SiO₂ [Cc]
functional: non-SCC DFTB (tight binding)
cell volume V: 343.3 Å³
number of formula units Z: 8

zinc-blende BP
functional: BLYP
cell volume V: 96.97 Å³
number of atoms in the cell: 8

NaIH₆ [R3̄m]
functional: r2SCAN-L
cell volume V (hexagonal axes, 24 atoms): 435.2 Å³

PbNb6S8 [P-3]
functional: GGA-PBEsol
cell volume V (Z = 1): 262.7 Å³

monetite (CaHPO₄) [P1]
functional: r²SCAN
cell volume V (Z = 4): 309.4 Å³

ScGa₂N₃ [Imm2]
functional: PET-OMat-S (machine-learned potential)
cell volume V: 152.6 Å³
number of formula units Z: 2
volume per atom: 12.72 Å³

LiMgPtGe [F4̄3m]
functional: r²SCAN
cell volume V: 237.4 Å³
number of formula units Z: 4
volume per atom: 14.84 Å³

RbY₇Te₂₀ [C2/c]
functional: r2SCAN+rVV10
cell volume V: 3552 Å³
number of formula units Z: 4
volume per atom: 31.71 Å³